First-principles data

MgFeV4O12 (C2/c, monoclinic) was studied in r2SCAN+U, where its formation energy equals -2.4 eV/atom. Na2Ag2TiS4 (C222, orthorhombic) was studied in DFT (r2SCAN), where its formation energy equals -1.0 eV/atom. Ag8SbP2 (C2/m) was studied in hybrid DFT (HSE06), where its formation energy equals 0.1 eV/atom. Within DFT (r2SCAN), YNi6P4 (P-6m2) is found to have a formation energy of -0.7 eV/atom. Cr5Nb2W2O18 (P-421m, tetragonal) was studied in r2SCAN+U, where its formation energy equals -2.5 eV/atom. Within DFT (r2SCAN), VCo3Ni12 (P4/mmm, tetragonal) is found to have a formation energy of 0.0 eV/atom. LaCu (Pnma) was studied in DFT (r2SCAN), where its formation energy equals -0.2 eV/atom. Within r2SCAN+rVV10, C13H16Cl2N4O4S (P-1, triclinic) is found to have a formation energy of -0.3 eV/atom. Within DFT (r2SCAN), LaCuW2O8 (P-1, triclinic) is found to have a formation energy of -2.5 eV/atom. Within DFT (PBEsol), NbNiSi (P63mc, hexagonal) is found to have a formation energy of -0.6 eV/atom. Within DFT (r2SCAN), Cs3Rb3AlF8 (R-3m, rhombohedral) is found to have a formation energy of -3.0 eV/atom. Within r2SCAN+rVV10, La4SiBiN (Cmcm, orthorhombic) is found to have a formation energy of -1.0 eV/atom.